First-principles data

Compound  Space group  Functional  Result
monoclinic BiGeTe3  P2_1/m, monoclinic  r2SCAN+rVV10  colour CIELAB (L*) 81; colour CIELAB (a*) -3; colour CIELAB (b*) -4; colour CIELAB (C*) 5
hexagonal TaCr2  P6_3/mmc, hexagonal  DFT-r2SCAN  colour CIELAB (L*) 83; colour CIELAB (b*) -2; colour CIELAB (C*) 2
triclinic AuTe2S  P-1, triclinic  r2SCAN+rVV10  colour CIELAB (L*) 78; colour CIELAB (a*) -2; colour CIELAB (b*) 1; colour CIELAB (C*) 2
trigonal MnFeSi  P3m1, trigonal  DFT-r2SCAN  colour CIELAB (L*) 78; colour CIELAB (a*) -1; colour CIELAB (b*) 0.00; colour CIELAB (C*) 1
orthorhombic CaRhZn  Imma, orthorhombic  DFT-r2SCAN  colour CIELAB (L*) 80; colour CIELAB (a*) 0.00; colour CIELAB (b*) 7; colour CIELAB (C*) 7
tetragonal V4W4Cr  I4/mmm, tetragonal  DFT-r2SCAN  colour CIELAB (L*) 80; colour CIELAB (a*) 0.00; colour CIELAB (b*) 0.00; colour CIELAB (C*) 0.00
C14 Laves phase ZrRe2  -  DFT-r2SCAN  colour CIELAB (L*) 83; colour CIELAB (a*) 2; colour CIELAB (b*) 6; colour CIELAB (C*) 6
La2RhCuGe2  P-6m2  DFT-r2SCAN  colour CIELAB (L*) 70; colour CIELAB (a*) 9; colour CIELAB (b*) -4; colour CIELAB (C*) 10
KRh2As2  I4/mmm  DFT-r2SCAN  colour CIELAB (L*) 70; colour CIELAB (a*) -5; colour CIELAB (b*) -4; colour CIELAB (C*) 6
tetragonal Hf2PdCu  P4/mmm, tetragonal  DFT-r2SCAN  colour CIELAB (L*) 78; colour CIELAB (a*) 3; colour CIELAB (b*) 9; colour CIELAB (C*) 10
cubic NpB12  Fm-3m, cubic  DFT-r2SCAN  colour CIELAB (L*) 72; colour CIELAB (a*) 5; colour CIELAB (b*) -1; colour CIELAB (C*) 5
Ag2Au3Zn2  Immm  DFT-r2SCAN  colour CIELAB (L*) 86; colour CIELAB (a*) 3; colour CIELAB (b*) 5; colour CIELAB (C*) 6
tetragonal Hf2TiGa  P4/mmm, tetragonal  DFT-r2SCAN  colour CIELAB (L*) 82; colour CIELAB (a*) -1; colour CIELAB (b*) 7; colour CIELAB (C*) 7
orthorhombic Sr3Ag9In2  Immm, orthorhombic  DFT-r2SCAN  colour CIELAB (L*) 89; colour CIELAB (a*) -1; colour CIELAB (b*) 3; colour CIELAB (C*) 3